Computed values

Calculations on tetragonal YNbO4 [I41/a] with DFT (LDA) yield a unit cell volume of 282.2 Å³, a number of formula units Z of 4 and a volume per atom of 11.76 Å³.
With GFN1-xTB (tight binding), we obtain for InB4NP4 [R3m] a unit-cell volume (hexagonal axes, 30 atoms) of 399.0 Å³.
With DFT-r2SCAN, we obtain for tetragonal TiSrN<sub>2</sub> [P4/nmm] a cell volume of 115.9 Å³ and a number of atoms in the cell of 8.
Calculations on monoclinic CuBi<sub>2</sub>TlS<sub>4</sub> [Cm] with DFT-r2SCAN yield a cell volume V (Z = 2) of 402.6 Å³.
With DFT-r2SCAN, we obtain for monoclinic Sn<sub>4</sub>S<sub>5</sub>Se<sub>2</sub>Te [Cm] a cell volume V of 623.0 Å³ and a number of formula units Z of 2.
With DFT-r2SCAN, we obtain for tetragonal Zn<sub>4</sub>AgBa<sub>5</sub> [P4/mmm] a unit-cell volume of 339.4 Å³ and a number of atoms in the cell of 10.
With DFT (LDA), we obtain for tetragonal In<sub>3</sub>Al [I4/mmm] a volume of the conventional unit cell of 179.8 Å³ and a number of atoms in the cell of 8.
Calculations on orthorhombic lanthanum yttrium oxide with PET-OMat-S (machine-learned potential) yield a cell volume V of 309.1 Å³, a number of formula units Z of 4 and a volume per atom of 15.46 Å³.
With MACE-MPA-0 (machine-learned potential), we obtain for orthorhombic Ge<sub>5</sub>S<sub>4</sub>Se [Immm] a unit cell volume (20 atoms) of 415.7 Å³ and a volume per atom of 20.79 Å³.
Calculations on orthorhombic NbTi<sub>2</sub>ZrSi<sub>8</sub> [Pmm2] with DFT (LDA) yield a conventional cell volume (12 atoms) of 173.0 Å³ and a volume per atom of 14.42 Å³.
Calculations on hexagonal Sc<sub>3</sub>Si<sub>5</sub> [P-62m] with LAK yield a unit cell volume of 134.4 Å³ and a number of formula units Z of 1.
Calculations on Ga3AlN4 [Cm] with DFT (LDA) yield a volume of the conventional unit cell (16 atoms) of 175.4 Å³.